Calculated properties

Compound, Space group, System, Method, Remark, Result
Mn(NH3)2Br2, C2/m, -, r2SCAN+U+rVV10, -, mean Bader basin volume V_Bader of Mn 11.9 Å3; mean Bader basin volume V_Bader of N 15.9 Å3; mean Bader basin volume V_Bader of H 3.8 Å3; mean Bader basin volume V_Bader of Br 36.5 Å3
YWB4, Pbam, temperature: 300 K, DFT (r2SCAN), -, lattice thermal conductivity along the a axis 37 W/(m·K); κ_L along b 33 W/(m·K); κ_ph ∥ c 54 W/(m·K)
Li5Pd6Ge, Cmmm, -, DFT (r2SCAN), -, ω_p 4.96 eV; rms Fermi velocity ⟨v_F²⟩^(1/2) 7.73 ×10⁵ m/s; ρ_0λ product 16.5 ×10⁻¹⁶ Ω m²; lowest plasma frequency ω_p 4.64 eV; maximum Drude plasma frequency 5.33 eV; ρ × λ (best axis) 14.9 ×10⁻¹⁶ Ω m²
Sc3ZrPd4, R-3m, -, DFT (r2SCAN), -, C11 174 GPa; C12 100 GPa; C13 91.9 GPa; C33 175 GPa; C44 36.6 GPa; C14 -2.3 GPa
Na2FeOsO6, C2/m, -, r2SCAN+U, -, local magnetic moment on Fe 3.93 μB; local magnetic moment on Os -0.36 μB
Ti3Sn, Cmcm, -, PET-OMat-S (machine-learned potential), -, mean atomic volume 18.0 A^3/atom
PaPu4O10, I4/m, -, hybrid DFT (HSE06), -, calculated energy gap 0.12 eV
Fe2Co2Cu5Au3, Cm, on the lattice of Fe2Co2Ni5Au3, HISS, -, net magnetization 0.90 μ_B/atom
Rb4LiZn3F12, Im-3m, -, hybrid DFT (HSE06), -, calculated energy gap 0.00 eV
(100) inverse perovskite Ca3SnO surface, -, -, r2SCAN+rVV10, -, vacuum work function 1.95 eV
C16H17NO5S, P-1, -, r2SCAN+rVV10 shifted to the HSE06 gap, -, direct-transition absorption onset at α = 1 × 10⁴ cm⁻¹ 3.09 eV; calculated excess of the optical onset over the energy gap 0.04 eV; direct-transition absorption onset at α = 10 × 10⁴ cm⁻¹ 3.72 eV; optical absorption coefficient for vertical transitions at a wavelength of 589 nm 0.00 per μm; maximum theoretical PV efficiency for a 0.5-micrometer-thick absorber (direct absorption only) 2.8 %
InGeS3, C2/m, -1% biaxial strain in the (001) plane, rVV10, -, mean atomic volume 23.4 A^3/atom
(116) B2AsP surface, I-42d, -, DFT (r2SCAN), may be polar, E_surf 1.84 J/m2
Cr2TiTe4, C2/m, -, r2SCAN+rVV10, -, PDOS(E_F) of chromium 3d orbitals per eV per atom of Cr 0.13; PDOS(E_F) of titanium 3d orbitals per eV per atom of Ti 0.50; PDOS(E_F) of tellurium 5s orbitals per eV per atom of Te 0.008; PDOS(E_F) of tellurium 5p orbitals per eV per atom of Te 0.093
NaNb2WO8, P-1, -, r2SCAN+U, -, net magnetization 0.00 μ_B/atom
C10H5BrF6O3S, P-1, -, r2SCAN+rVV10, -, formation energy relative to the convex hull 299 meV/atom; crystal binding energy relative to isolated atoms 4.81 eV atom⁻¹; D_calc 2.16 g/cm^3